compound, symmetry, system, functional, electron work function [eV]
orthorhombic tantalum iridium germanide TaIrGe (112), "Pnma, #62", -, r²SCAN, 4.65
tetragonal magnesium hafnium zirconium nitride MgHf2ZrN4 (100), "I4/mmm, #139", -, r²SCAN, 1.95
hexagonal CePtCd intermetallic, "P-62m, #189", "(0001) slab, top layer Ce3Pt, then Pt2Cd3", r²SCAN, 3.09
tetragonal Sr2Pt3AuGa4 intermetallic, "P-4m2, #115", "(001) slab, top layer Sr, then Pt", r²SCAN, 2.04
Ba7Al(BO3)6, R-3, "(10-11) surface, ending in O over O (out of BaO2) and B", r²SCAN, 6.19
tetragonal Sc2CoZn intermetallic, "P4/mmm, #123", (103) slab, r²SCAN, 3.59